* cubic CaTe(100)/pyrite-type RuTe2(100) stack: r2SCAN+rVV10 work of separation 0.691 J m-2, closest atomic contact across the interface 3.06 Å, dipole-induced potential shift at the interface -0.817 eV
* hexagonal CaPd3PtB (P6/mmm, No. 191): r2SCAN N(EF) 0.30 per eV per atom
* orthorhombic Cs2LiGeBr5 (Cmc21, No. 36): r2SCAN+rVV10 shortest Li–Br distance 2.44 Å, shortest Ge–Br distance 2.58 Å, shortest Cs–Br distance 3.47 Å
* trigonal RbCaRu2O8 (P-3m1, No. 164): r2SCAN shortest Ru–O distance 1.72 Å, shortest Ca–O distance 2.31 Å, shortest Rb–O distance 3.00 Å
* CsGe2Cl5 (I4/mcm): r2SCAN+rVV10 calculated smallest direct band-gap energy Eg,dir 3.03 eV
* rhombohedral ZrMnZn3Hg (R3m, No. 160), +1.6% uniaxial deformation along [0001]: HSE12s electronic DOS in a window of about ±0.2 eV centered on the Fermi energy 0.473 states/eV per atom, spin polarization near the Fermi level -5.58 %, max. atomic spin moment ms 4.481 μ_B
* tetragonal RbTcO2F4 (P-421m, No. 113): r2SCAN+rVV10 conduction-band effective mass 40.00 m₀
* orthorhombic NaAlB14 (Imma, No. 74): r2SCAN energy above the hull (EAH) 0.0 meV atom⁻¹, atomisation energy per atom 5.88 eV/atom, ρ 2.68 g cm⁻³
* Cu2ScGaO4 (P-3m1), N on O's site, site 2d at 1/3 2/3 0.42, in the growth that favours it most: r2SCAN with HSE06 band edges (remark: further charges may be stable) defect formation enthalpy with the Fermi energy at midgap 2.90 eV
* hexagonal Mg3BN3 (P63/mmc, No. 194): r2SCAN shifted to the HSE06 gap no(589 nm) 1.90, n (E ∥ c, λ = 589 nm) 2.15
* monoclinic Sc6GeAs2Te3 (C2/m, No. 12): r2SCAN resistivity × MFP, worst axis 36.8 ×10⁻¹⁶ Ω m²
* tetragonal ordered InAs0.5P0.5 (I-42d, No. 122), As-on-In antisite defect: r2SCAN+rVV10 with HSE06 band edges emission linewidth at 300 K for electron capture by the +2 charge state 0.26 eV